Computed values

Compound & Symmetry & Method & Mean Bader effective charge Q$_{B}$ of Sc [e] & Mean Bader effective charge Q$_{B}$ of Ge [e] & Mean Bader effective charge Q$_{B}$ of S [e] \\
\hline
Sc5Ge3S & P63/mcm & DFT (r2SCAN) & 1.52 & -2.04 & -1.49 \\